Cs2PaCl7 in C2/c by r2SCAN+rVV10 => formation energy from the elements -2.31 eV per atom
B-Nb2O5 in C2/c, electrons by r2SCAN + SOC => thermoelectric power (TEP) at room temperature with doping of 1e+18 per cubic centimetre -630 μV K⁻¹, thermoelectric power (TEP) at room temperature with doping of 1e+19 per cubic centimetre -432 μV K⁻¹, thermoelectric power (TEP) at room temperature with doping of 1e+20 per cubic centimetre -240 μV K⁻¹, thermoelectric power (TEP) at room temperature with doping of 1e+21 per cubic centimetre -93 μV K⁻¹
trigonal Ba₃P₆O₆N₈ in P3̄, barium vacancy defect (VBa), site 1a at 0 0 0 by r2SCAN with HSE06 band edges (remark: further charges may be stable) => ε(2-/-) − Ev 0.96 eV, Ec − ε(2-/-) 5.06 eV
LiPd (101̄1) deposited on AlN (112̄0) by r2SCAN+rVV10 with HSE06 band edges (remark: this method failed a lab check: a barrier's change between two metals on one substrate) => Ec − EF at the interface 2.83 eV, EF − Ev at the interface 2.81 eV
Rh₂P on an AlGaN₂ (0001) substrate by r²SCAN => specific interface energy γi 2.00 J m⁻²
Hf3ZrP4 in P3m1 by r²SCAN => cell volume per atom 18.1 Å3/atom
orthorhombic CdMgS₂ in Pna2₁ by PET-OMat-S (machine-learned potential) => cell volume per atom 24.6 Å3/atom
monoclinic VMg₅O₆ in C2/m by r2SCAN+U => cell volume per atom 9.4 Å3/atom
CsClO3 in R3m by r²SCAN => shear modulus μ 10 GPa, Young's modulus E 25 GPa
rhombohedral HfLa₃N₄ in R3̄m by r²SCAN => K0 158 GPa
CsTlCeBr6 in P-31c by HSE => computed Eg^dir 2.23 eV, computed SOC-corrected band gap 2.02 eV, computed spin-orbit-corrected direct band-gap energy 2.02 eV
orthorhombic V₂GeSi₃ in Amm2 by GGA-PBEsol => average DOS within approximately ±0.2 eV of the Fermi level 0.414 states/eV per atom, arithmetic mean of the Voigt and Reuss shear moduli 132.9 GPa, E_Hill 318.1 GPa, free-carrier plasma energy averaged over all directions 4.685 eV, ⟨ρλ⟩ (orientational average) 11.93 10⁻¹⁶ Ω m², Hill-averaged Poisson ratio 0.197
Ni4PdAu in F-43m by r²SCAN => 3d-projected local density of states at the Fermi level per eV per nickel atom 1.01, 4d-projected local density of states at the Fermi level per eV per palladium atom 0.58, 5d-projected local density of states at the Fermi level per eV per gold atom 0.17
hexagonal SnAuEr in P6₃mc by r²SCAN => Sn 5p electron count per atom (filled states) 3.2, tin 5p band centre (filled states only, Fermi level at zero) -3.41 eV
trigonal Sc₂C in P3̄m1, at 8 GPa by r²SCAN => (V − V0)/V0 -8.228 %
rhombohedral PuK₃Rb₃Br₈ in R3̄m by r2SCAN+U => absolute value of the nuclear quadrupole coupling constant of potassium 0.862 MHz, highest nuclear quadrupole resonance frequency of potassium 0.450 MHz
ThCr2Si2-type Ni₂LaAs₂ by r²SCAN => crystal density 7.80 g cm⁻³
orthorhombic TaMnO₅ in Pnma by HSE => magnitude of the largest Mn magnetic moment within atomic spheres 1.45 μ_B
orthorhombic AlCo₃Ti₂ in Cmmm by r²SCAN (remark: metallic, and in good metals electrons carry most of the heat) => Pugh ratio (K/G) 1.60, longitudinal acoustic velocity 6.95 km/s, vt 4.06 km/s, Debye velocity 4.50 km/s, Debye temperature (ΘD) 575 K, glass limit of κ_lat 1.5 W/m-K
rhombohedral ZnGeF₆ in R3̄, at 600 K by r²SCAN => κL,a 2.6 W/m-K, κL along b 2.6 W/m-K, κ_lat (c axis) 3.4 W/m-K
TiV2Si2C5 in P3m1 by GGA-PBEsol => average DOS within approximately ±0.2 eV of the Fermi level 0.488 states/eV per atom, arithmetic mean of the Voigt and Reuss shear moduli 76.40 GPa, E_Hill 204.1 GPa, second-order elastic constant C11 354.4 GPa, second-order elastic constant C12 128.5 GPa, second-order elastic constant C13 130.4 GPa
junction between InₓGa₁₋ₓAs (x = 0.3125) and In₀.₆₂₅Al₀.₃₇₅As₀.₁₈₇₅P₀.₈₁₂₅ grown on In₀.₆₂₅Al₀.₃₇₅As(001) by HSE06 + SOC => conduction band step from In₀.₃₁₂₅Ga₀.₆₈₇₅As to In₀.₆₂₅Al₀.₃₇₅As₀.₁₈₇₅P₀.₈₁₂₅ 0.715 eV, valence band step from In₀.₆₂₅Al₀.₃₇₅As₀.₁₈₇₅P₀.₈₁₂₅ to In₀.₃₁₂₅Ga₀.₆₈₇₅As 0.493 eV, computed band gap Eg of In₀.₃₁₂₅Ga₀.₆₈₇₅As 0.490 eV, computed band gap Eg of In₀.₆₂₅Al₀.₃₇₅As₀.₁₈₇₅P₀.₈₁₂₅ 1.70 eV
triclinic C₅H₁₁Cl₃GaN in P1̄ by r2SCAN+rVV10 shifted to the HSE06 gap => principal refractive index at 589 nm approximately along b* 1.61, index of refraction at 589 nm for light polarized 32° from the c-axis 1.64, index of refraction at 589 nm along a principal axis tilted 38° from a 1.65
LuB2C2 in P4/mbm by r²SCAN => Lu 5d electron count per atom (filled states) 1.9, Lu 4f electron count per atom (filled states) 14, lutetium 4f band centre (filled states only, Fermi level at zero) -5.62 eV, B 2p electron count per atom (filled states) 2.3, C 2p electron count per atom (filled states) 3.4, carbon 2p band centre (filled states only, Fermi level at zero) -5.88 eV